Q: What does MACE-MPA-0 (machine-learned potential) give for orthorhombic BaCd2Al (Cmcm)?
A: The conventional cell volume (16 atoms) is 445.7 Å³.

Task: estimate the r²SCAN result for orthorhombic NaTcH8 (Amm2).
Answer: unit cell volume (Z = 2) 175.4 Å³

Q: What does r2SCAN+rVV10 give for monoclinic ordered PtS0.5Se0.5Te (Cm)?
A: The cell volume V (12 atoms) is 261.6 Å³ and the volume per atom is 21.80 Å³.

Q: What does LDA give for tetragonal V3Al (P4/mmm)?
A: The volume of the unit cell is 52.66 Å³, the number of formula units Z is 1 and the volume per atom is 13.16 Å³.

Task: estimate the HSE result for tetragonal LaHgBiO (P4/nmm).
Answer: cell volume V (8 atoms) 192.6 Å³ and volume per atom 24.08 Å³

Task: estimate the r²SCAN result for orthorhombic Ca2AlRhO5 (Cmc21).
Answer: unit-cell volume (36 atoms) 409.7 Å³

Task: estimate the GGA-PBEsol result for cubic Na2PdI6 (Fm-3m).
Answer: unit cell volume 1275 Å³ and number of atoms in the cell 36

Q: What does RPBE give for BaAg3Ga4 (P4/mmm)?
A: The unit cell volume (8 atoms) is 193.8 Å³.

Q: What does PET-OMat-S (machine-learned potential) give for trigonal ordered InP0.5As0.25Sb0.25 (P3m1)?
A: The unit cell volume (8 atoms) is 237.2 Å³.

Q: What does r²SCAN give for Zr4NbCN4 (R3m)?
A: The unit cell volume (hexagonal axes) is 359.4 Å³, the number of atoms in the cell is 30 and the volume per atom is 11.98 Å³.

Q: What does HSEsol give for Na2CdSiS4 (I-4)?
A: The unit cell volume (16 atoms) is 379.0 Å³ and the volume per atom is 23.69 Å³.

Q: What does SevenNet-l3i5 (machine-learned potential) give for orthorhombic ordered Ba0.5Sr0.5Sn2O3 (Amm2)?
A: The cell volume (24 atoms) is 502.6 Å³.

Task: estimate the r²SCAN result for cubic ScCo (Pm-3m).
Answer: unit cell volume (2 atoms) 30.92 Å³

Q: What does GGA-PBEsol give for triclinic Sc4CSeS2 (P-1)?
A: The unit-cell volume is 264.8 Å³ and the number of formula units Z is 2.

Q: What does MS1 give for rhombohedral CsYIn2Cl6 (R3)?
A: The cell volume (hexagonal axes, 30 atoms) is 1126 Å³.

Task: estimate the r2SCAN+D3(BJ) result for monoclinic Bi2Se3 (Cm).
Answer: unit cell volume 293.0 Å³ and number of formula units Z 2

Q: What does r2SCAN+rVV10 give for monoclinic LiVO3 (P21/m)?
A: The cell volume is 105.5 Å³ and the number of formula units Z is 2.

Q: What does PET-OMAD-S (machine-learned potential) give for orthorhombic VW (Cmmm)?
A: The volume of the unit cell (Z = 2) is 57.55 Å³ and the volume per atom is 14.39 Å³.

Q: What does r2SCAN+rVV10 give for monoclinic AgPb2HCl6 (P21/c)?
A: The unit cell volume (Z = 2) is 455.6 Å³ and the volume per atom is 22.78 Å³.

Q: What does PET-OMat-S (machine-learned potential) give for tetragonal ordered CsCaAs0.25P0.25Sb0.5 (I4mm)?
A: The conventional cell volume is 971.7 Å³ and the number of atoms in the cell is 24.

Task: estimate the r²SCAN result for PmYbS3 (Cmcm).
Answer: volume of the conventional unit cell 461.4 Å³, number of formula units Z 4 and volume per atom 23.07 Å³

Q: What does HSE give for trigonal Cd2ZnTe3 (P3m1)?
A: The unit cell volume is 199.2 Å³, the number of formula units Z is 1 and the volume per atom is 33.20 Å³.

Q: What does r²SCAN give for LiFe2P2 (P4mm)?
A: The unit-cell volume (Z = 1) is 84.85 Å³ and the volume per atom is 16.97 Å³.

Task: estimate the r²SCAN result for orthorhombic TaSi2 (Fddd).
Answer: cell volume 349.4 Å³, number of formula units Z 8 and volume per atom 14.56 Å³